| compound | symmetry | method | result |
|---|---|---|---|
| monoclinic In1 Nb3 O9 | #4 | r2SCAN meta-GGA | mean Bader effective charge QB of In 2.04 e; mean Bader effective charge QB of Nb 2.88 e; mean Bader effective charge QB of O -1.19 e |
| tetragonal Ba4 Mg1 | #139 | r2SCAN meta-GGA | mean Bader effective charge QB of Ba 0.32 e; mean Bader effective charge QB of Mg -1.28 e |
| tetragonal Bi5 In1 La8 | #82 | r2SCAN+rVV10 | mean Bader effective charge QB of La 1.28 e; mean Bader effective charge QB of In -1.84 e; mean Bader effective charge QB of Bi -1.68 e |
| monoclinic Cl8 Ga2 Mg1 | #15 | r2SCAN+rVV10 | mean Bader effective charge QB of Mg 1.74 e; mean Bader effective charge QB of Ga 1.65 e; mean Bader effective charge QB of Cl -0.63 e |
| monoclinic Ir1 La1 Sr1 | #11 | r2SCAN meta-GGA | mean Bader effective charge QB of Sr 1.11 e; mean Bader effective charge QB of La 1.22 e; mean Bader effective charge QB of Ir -2.32 e |
| monoclinic Br1 Cu1 I1 | #14 | r2SCAN+U+rVV10 | mean Bader effective charge QB of Cu 0.54 e; mean Bader effective charge QB of I -0.07 e; mean Bader effective charge QB of Br -0.46 e |
| tetragonal Ga3 Ge1 La2 Zn4 | #115 | r2SCAN meta-GGA | mean Bader effective charge QB of La 1.48 e; mean Bader effective charge QB of Zn -0.21 e; mean Bader effective charge QB of Ga -0.48 e; mean Bader effective charge QB of Ge -0.65 e |
| orthorhombic Fe1 Ge2 Zr1 | #55 | r2SCAN meta-GGA | mean Bader effective charge QB of Zr 1.45 e; mean Bader effective charge QB of Fe 0.09 e; mean Bader effective charge QB of Ge -0.77 e |
| orthorhombic Al1 Ba2 Sb1 Se5 | #36 | r2SCAN+rVV10 | mean Bader effective charge QB of Ba 1.45 e; mean Bader effective charge QB of Al 2.18 e; mean Bader effective charge QB of Sb 1.06 e; mean Bader effective charge QB of Se -1.23 e |
| tetragonal Ni2 Sb2 Y1 | #129 | r2SCAN meta-GGA | mean Bader effective charge QB of Y 1.73 e; mean Bader effective charge QB of Ni -0.49 e; mean Bader effective charge QB of Sb -0.38 e |
| ScVNi2Sn2 | Pmn21 | r2SCAN meta-GGA | mean Bader effective charge QB of Sc 1.53 e; mean Bader effective charge QB of V 1.08 e; mean Bader effective charge QB of Ni -1.06 e; mean Bader effective charge QB of Sn -0.24 e |
| BaAg2Zn3 | Cmcm | r2SCAN meta-GGA | mean Bader effective charge QB of Ba 1.22 e; mean Bader effective charge QB of Ag -0.48 e; mean Bader effective charge QB of Zn -0.09 e |